First-principles data

Crystal  Symmetry  Theory  Remark  Result
LiTe2  I4/mmm, #139  vdW-DF3-opt2  -  unit-cell volume 157.0 Å³; number of atoms in the cell 6
GaAl2P3  P3m1, #156  CHGNet 0.3.0 (machine-learned potential)  -  unit-cell volume 250.5 Å³; number of atoms in the cell 12; volume per atom 20.87 Å³
Sc3Cu  Pm-3m, #221  optB88-vdW  -  unit-cell volume (4 atoms) 79.86 Å³
LiMnO2  Pmmn  r²SCANh  -  unit-cell volume (8 atoms) 72.64 Å³
Fe2Co2Pt3  I4mm, #107  EAM (force field)  doubtful: it relaxed to a cell whose proportions differ from the given one's by over 8%  unit-cell volume (Z = 2) 173.8 Å³
HfTa2C3  P4/nmm  r2SCAN  -  unit-cell volume (Z = 2) 138.2 Å³
Ca3Hf3Ge2C2  P-4m2, #115  r2SCAN  -  unit-cell volume 195.8 Å³; number of formula units Z 1
PdPtCl6  R-3  r²SCAN+rVV10+SOC  -  unit-cell volume (hexagonal axes, Z = 3) 503.1 Å³
Nb3Mn3C  Fd-3m, #227  PBEsol  -  unit-cell volume 1448 Å³; number of atoms in the cell 112
Ag12Ir11AsS24  P-3m1, #164  r²SCANh  -  unit-cell volume (Z = 1) 945.1 Å³
GeH2  P43212  LDA  -  unit-cell volume (12 atoms) 134.7 Å³; volume per atom 11.23 Å³
HfAu  P4/nmm  RPBE  -  unit-cell volume (4 atoms) 80.52 Å³
GaBNP  P3m1, #156  PBEsol  -  unit-cell volume (4 atoms) 46.82 Å³; volume per atom 11.71 Å³
Fe3CoPt2  C2/m, #12  EAM (force field)  -  unit-cell volume 146.3 Å³; number of formula units Z 2; volume per atom 12.19 Å³
NaLiIn2Te4  I-4, #82  r2SCAN  -  unit-cell volume 577.3 Å³; number of formula units Z 2
In3Li5O4  C2/m, #12  vdW-DF-cx  -  unit-cell volume (Z = 2) 364.7 Å³
W3Cu2Al4  C2/m, #12  SevenNet-l3i5 (machine-learned potential)  -  unit-cell volume 261.0 Å³; number of formula units Z 2
WPt6Ga  P4/mmm, #123  HSE06  -  unit-cell volume (8 atoms) 120.7 Å³; volume per atom 15.08 Å³
CuAl3  C2/m  PBEsol  -  unit-cell volume 118.6 Å³; number of atoms in the cell 8
cubic diamond (C)  -  r2SCAN  -  unit-cell volume (8 atoms) 45.12 Å³
Ca11Si9As16  P1, #1  r2SCAN  -  unit-cell volume 848.9 Å³; number of atoms in the cell 36
CuIn2AsTe2  I-4m2, #119  PBEsol  -  unit-cell volume (Z = 2) 350.2 Å³; volume per atom 29.19 Å³
KRa2Nb3O10  P1, #1  HSE06  -  unit-cell volume (16 atoms) 238.4 Å³
NiAuPb4  I422, #97  PBEsol  -  unit-cell volume 280.5 Å³; number of formula units Z 2
AuCu3-type ScGa3  -  r2SCAN  -  unit-cell volume 67.56 Å³; number of formula units Z 1; volume per atom 16.89 Å³
AlP  P-6m2  r²SCAN+D3(BJ)  -  unit-cell volume 32.78 Å³; number of atoms in the cell 2; volume per atom 16.39 Å³
AgAlSi2S6  I-42d, #122  PBE  -  unit-cell volume (Z = 4) 910.0 Å³
Ba3N2  P-3m1  PBEsol  -  unit-cell volume (Z = 1) 143.3 Å³
YNi2C2  Fddd, #70  BEEF-vdW  -  unit-cell volume 469.0 Å³; number of atoms in the cell 40
Pd3PtSb4  P2/m, #10  r2SCAN  -  unit-cell volume 165.5 Å³; number of formula units Z 1
Ta4NbVC3  P3m1, #156  N12  -  unit-cell volume 117.7 Å³; number of atoms in the cell 9
Ba2SmInSe5  Cmc21, #36  MS2  -  unit-cell volume 1093 Å³; number of formula units Z 4